Calculated properties

| Compound | System | Functional | Remark | Result |
|---|---|---|---|---|
| tetragonal double perovskite GaO6SbSr2 | V_Sr defect, growth conditions giving the lowest defect formation energy | r2SCAN with HSE06 band edges | - | formation energy ΔE_f with the Fermi level at the center of the bandgap 3.29 eV |
| alpha-samarium metaborate | - | r²SCAN | 4f levels left out | distance to the convex hull 17 meV/atom; ρ_calc 4.68 g cm⁻³ |